1. MnNi2Pd6 (space group No. 12): r2SCAN meta-GGA volume magnetization μ0M 0.71 T, spin polarization at the Fermi level -54 %
2. Ba2Mg12Sn7 (space group No. 147): r2SCAN meta-GGA barium electric field gradient (Vzz) -4.97 ×10²¹ V/m², (Vxx − Vyy)/Vzz at the Ba site 0.00, absolute value of eQV_zz/h at the barium nucleus 28.3 MHz, frequency of the uppermost Ba NQR line 14.2 MHz